First-principles data

PtAsS in P213 was studied in r2SCAN meta-GGA, where its states at the Fermi level equals 0.54 per eV per atom. tetragonal HfSe in #109 was studied in r2SCAN meta-GGA, where its states at the Fermi level equals 0.012 per eV per atom. tetragonal ScNiAu2 in #119 was studied in r2SCAN meta-GGA, where its states at the Fermi level equals 0.32 per eV per atom. monoclinic USc2NbC4 in #10 was studied in r2SCAN meta-GGA, where its states at the Fermi level equals 0.46 per eV per atom. orthorhombic La3SiN in #62 was studied in r2SCAN+rVV10, where its states at the Fermi level equals 0.83 per eV per atom. tetragonal LaHfSn in #129 was studied in r2SCAN meta-GGA, where its states at the Fermi level equals 0.53 per eV per atom. hexagonal YMg2Cu3 in #194 was studied in r2SCAN meta-GGA, where its states at the Fermi level equals 0.50 per eV per atom. Zn2Ga9Al in P4/mmm was studied in r2SCAN meta-GGA, where its states at the Fermi level equals 0.38 per eV per atom. monoclinic GeTa2Te4 in #14 was studied in r2SCAN+rVV10, where its states at the Fermi level equals 0.029 per eV per atom. Within r2SCAN meta-GGA, tetragonal Ca2Pt4Si3Sb in #115 is found to have a states at the Fermi level of 0.39 per eV per atom. Within r2SCAN meta-GGA, tetragonal Sc2AuZn in #123 is found to have a states at the Fermi level of 0.39 per eV per atom. Within r2SCAN meta-GGA, orthorhombic Ti6Ge5 in #72 is found to have a states at the Fermi level of 0.85 per eV per atom.